First-principles data

PBEsol gives Cd(Ga) (site 2 of 2) in monoclinic Ga2S3 (No. 9) (1 out of 12) a theoretical occupied-unoccupied gap of 0.000 eV. DD-r2SCANH predicts that Ge(Bi) in Bi2S3O12 (No. 15) (1 out of 4) has a theoretical occupied-unoccupied gap of 3.884 eV and a net magnetic moment of the simulation cell (spin only) of 1 μ_B. r2SCAN+rVV10 predicts that Pb(In) (next to 4 As) in In3Ga3As5Sb (No. 25) (1 out of 6) has a theoretical occupied-unoccupied gap of 0.000 eV. PBEsol predicts that Mg(Si) (next to 4 Si) in GeSi2 (No. 194) (1 out of 24) has a theoretical occupied-unoccupied gap of 0.000 eV. SOGGA gives W(Hf) in hafnium oxide HfO2 (No. 137) (doped with 12.5% tungsten) a theoretical occupied-unoccupied gap of 0.864 eV. PBEsol predicts that S substituting for Br in Cs2NpBr6 (Fm-3m) (1 in 24) (remark: not the ground state) has a theoretical occupied-unoccupied gap of 0.097 eV. HISS predicts that Al(Mg) in magnesium vanadium oxide MgVO3 (No. 63) (1 out of 6) has a theoretical occupied-unoccupied gap of 2.916 eV, a net magnetic moment of the simulation cell (spin only) of 7 μ_B and a maximum local spin moment of 1.538 μ_B. HSE06 gives Li(Cu) in CuSiO3 (No. 51) (1 out of 8) (remark: not the ground state) a theoretical occupied-unoccupied gap of 0.253 eV, a net magnetic moment of the simulation cell (spin only) of 6 μ_B and a maximum local spin moment of 0.773 μ_B. RS-DDH gives Mo(Ta) in yttrium tantalum oxide Y3TaO7 (No. 63) (1 out of 4) a theoretical occupied-unoccupied gap of 2.742 eV, a net magnetic moment of the simulation cell (spin only) of 1 μ_B and a maximum local spin moment of 0.611 μ_B. rev-vdW-DF2 predicts that In4P3As (Pmm2) has a theoretical occupied-unoccupied gap of 0.181 eV. r2SCAN gives PtCuPS2 (Cmc21) a theoretical occupied-unoccupied gap of 0.125 eV. Hartree-Fock gives Cl(O) (site 2 of 2) in LaSi2TaO8 (No. 82) (1 out of 32) a theoretical occupied-unoccupied gap of 9.553 eV.